DFT results

hexagonal RbAgS (P63/mmc) / GAM / unit cell volume: 175.5 Å³ / number of formula units Z: 2
rhombohedral gallium telluride (R3m) / PBE+D3(BJ) / conventional cell volume (hexagonal axes): 357.5 Å³ / number of atoms in the cell: 12
orthorhombic YNi4Ga (Cmmm) / GGA-PBEsol / volume of the conventional unit cell: 163.0 Å³ / number of formula units Z: 2 / volume per atom: 13.58 Å³
orthorhombic ordered TiTa1.5Nb1.5 (Immm) / GGA-PBEsol / unit cell volume (16 atoms): 276.6 Å³
ferroelectric LiTaO3 (R3c) / r2SCAN meta-GGA / volume of the conventional unit cell (hexagonal axes, Z = 6): 316.6 Å³
hexagonal RbAgSe (P-6m2) / r²SCAN+rVV10 / unit cell volume: 87.00 Å³ / number of atoms in the cell: 3
Rb2TcF6 (P-3m1) / r2SCAN meta-GGA / conventional cell volume: 145.2 Å³ / number of atoms in the cell: 9 / volume per atom: 16.13 Å³
rhombohedral Sr2AsBr (R-3m) / PET-OMAD-S (machine-learned potential) / unit-cell volume (hexagonal axes): 383.0 Å³ / number of atoms in the cell: 12